harmonic phonons (r2SCAN+U, with PBEsol+U's Born charges) predicts that Cu2VO7As [No. 8] has a vibrational contribution to the entropy at T = 298 K from r2SCAN with a Hubbard U correction of 236 J/(mol K), a harmonic lattice specific heat at T = 298 K at the r²SCAN+U level of 202 J/(mol K), a lowest phonon frequency at cell-doubling wave vectors (r2SCAN+U, negative if imaginary) of 43 cm-1, an ω_upper/ω_lower of the lowest-lying phonon gap (r2SCAN+U, 1 if none) of 1.03, an ω_max(Γ) (r2SCAN+U, no LO-TO splitting) of 987 cm-1 and a lowest phonon frequency ω_min in r2SCAN+U (negative if imaginary, otherwise set to 0) of 0 cm-1.
r2SCAN+rVV10 predicts that melt-quenched amorphous B48N44H8 (2.924 g/cc) (remark: a learned potential made the glass) has a vibrational contribution to the entropy at room temperature of 0.612 k_B per atom and a ZPVE of 162 meV atom⁻¹.
r²SCAN gives Zr3SrO4F6 [No. 225] a Cv(50 K) of 36 J/(mol K), a Cv(100 K) of 113 J/(mol K), a Cv(200 K) of 225 J/(mol K), a Cv(298 K) of 279 J/(mol K), a Cv(600 K) of 329 J/(mol K) and a Cv(1000 K) of 342 J/(mol K).
PBEsol+DMFT predicts that the (110) surface of Nb2MoCo [P4/mmm] (4.5 Å film) has an electronic heat capacity coefficient of 10.740 mJ/(mol K²).
r2SCAN+rVV10 predicts that melt-quenched amorphous Ge22Sb9Te45Se24 (remark: a learned potential made the glass) has a vibrational contribution to the entropy at room temperature of 5.52 k_B per atom and a ZPVE of 21.8 meV atom⁻¹.
PBEsol+DMFT predicts that ordered W0.25Mo0.75SSe0.5Te0.5 [No. 156] (P3m1 configuration, 0% heteroatomic pairs) has an electronic heat capacity coefficient of 0.480 mJ/(mol K²).
r2SCAN+U predicts that SrMnP2O8 [No. 147] has an entropy of lattice vibrations at 50 K of 14 J/(mol K), an entropy of lattice vibrations at 100 K of 52 J/(mol K), an entropy of lattice vibrations at 200 K of 132 J/(mol K), an entropy of lattice vibrations at 298 K of 202 J/(mol K), an entropy of lattice vibrations at 600 K of 362 J/(mol K) and an entropy of lattice vibrations at 1000 K of 502 J/(mol K).
PBEsol+DMFT gives SnAuCo2 [No. 123] (under biaxial strain of +1% in the (100) plane) an electronic heat capacity coefficient of 37.800 mJ/(mol K²).